Compound, Space group, Case, Theory, Result
Hf3SiO8, P-43m, -, r²SCAN, calculated smallest valence-to-conduction band separation at the same k-point 4.84 eV; calculated E_g^SOC 4.80 eV
V3CrFe2, P4/mmm, -, r²SCAN, ΔH_f -0.07 eV per atom
molybdenum nitride MoN, "I4/mmm, #139", same cell size and shape as CrN, LDA, mean density of states in a window of roughly ±0.4 eV centred on E_F 0.633 states/eV per atom
α-CuMoO4, P-1, -, r²SCAN shifted to the HSE06 gap, photon energy at which the direct absorption coefficient reaches 1 μm⁻¹ 3.86 eV; calculated onset energy in excess of the band gap E_g 0.08 eV; photon energy at which the direct absorption coefficient reaches 10 μm⁻¹ 4.60 eV; 589 nm absorption coefficient due to k-conserving transitions 0.00 per μm; ideal solar cell efficiency for a 0.5 μm thick absorber with direct absorption only 0.2 %